Na2CaI4 [No. 65] by r2SCAN+rVV10 → conventional cell volume 514.1 Å³, number of formula units Z 2, volume per atom 36.72 Å³
rock salt ytterbium monoselenide by revPBE+D3 → conventional cell volume (Z = 4) 188.2 Å³
scheelite-type NaTcO4 [I41/a] by GGA-PBE → conventional cell volume (24 atoms) 357.4 Å³
WMoSe4 [No. 187] by r2SCAN+D3(BJ) → conventional cell volume 122.9 Å³, number of formula units Z 1, volume per atom 20.49 Å³
SrIn2Si2 [No. 139] by PET-OMat-S (machine-learned potential) → conventional cell volume (10 atoms) 250.9 Å³
Ti5Al2C3 [R-3m] by r²SCAN → conventional cell volume (hexagonal axes) 394.9 Å³, number of atoms in the cell 30
Na3YO3 [No. 221] by r2SCAN0 → conventional cell volume (7 atoms) 98.56 Å³
Zr2Sn3Se10 [No. 12] by r2SCAN+rVV10 → conventional cell volume (30 atoms) 790.9 Å³